Calculated properties

r2SCAN predicts that Hf3MoZn2 [Cmmm] has an energy above hull (E_hull) of 5 meV atom⁻¹, a cohesive energy (E_coh) of 4.83 eV atom⁻¹, a density of states at the Fermi level of 0.76 per eV per atom, a band-structure Sommerfeld coefficient γ_band of 10.74 mJ/(mol K²), a ρ of 11.69 g/cc and a formation energy with SOC of -0.223 eV atom⁻¹.

PBEsol+DMFT gives the (100) facet of tetragonal ZnNiYSi2 [No. 119] (7.8 Å film) a linear specific heat coefficient γ of 8.100 mJ/(mol K²).

PET-OMAD-S (machine-learned potential) gives cubic In2Ti6O [No. 225] a lowest ω_opt(Γ) (< 0 if imaginary) of 104.9 1/cm, a linear CTE α_avg (300 K) of 11.67 ×10⁻⁶ K⁻¹, a mean Gruneisen parameter ⟨γ⟩ (300 K) of 1.846, an isobaric heat capacity at 300 K of 206.91 J/(mol K) and an entropy at 298.15 K of 250.47 J/(mol K).

r2SCAN gives hexagonal Au5Eu [No. 191] an energy above hull (E_hull) of 4 meV atom⁻¹, a cohesive energy (E_coh) of 3.69 eV atom⁻¹, a density of states at the Fermi level of 0.41 per eV per atom, a band-structure Sommerfeld coefficient γ_band of 5.76 mJ/(mol K²), a ρ of 14.97 g/cc and a formation energy with SOC of -0.487 eV atom⁻¹.

r²SCAN+U predicts that trigonal Fe2CuSr3O9 [No. 164] has an energy above hull (E_hull) of 57 meV atom⁻¹, a density of states at the Fermi level of 0.34 per eV per atom, a band-structure Sommerfeld coefficient γ_band of 12.2 mJ/(mol K²) and a ρ of 5.64 g/cc.

r²SCAN, harmonic, at constant volume predicts that monoclinic Al2NiDy2Ca2Sr2O11 [No. 12] has a r2SCAN harmonic phonon heat capacity at 298 K of 390 J/(mol K).

r2SCAN predicts that Sr2MnPt4Sb3 [P-4m2] has an energy above hull (E_hull) of 44 meV atom⁻¹, a cohesive energy (E_coh) of 4.58 eV atom⁻¹, a density of states at the Fermi level of 0.42 per eV per atom, a band-structure Sommerfeld coefficient γ_band of 9.9 mJ/(mol K²), a ρ of 10.16 g/cc and a formation energy with SOC of -0.829 eV atom⁻¹.

r2SCAN gives tetragonal Pt4NiFe4 [No. 139] an energy above hull (E_hull) of 88 meV atom⁻¹, a cohesive energy (E_coh) of 5.35 eV atom⁻¹, a density of states at the Fermi level of 0.78 per eV per atom, a band-structure Sommerfeld coefficient γ_band of 16.47 mJ/(mol K²), a ρ of 14.39 g/cc and a formation energy with SOC of -0.221 eV atom⁻¹.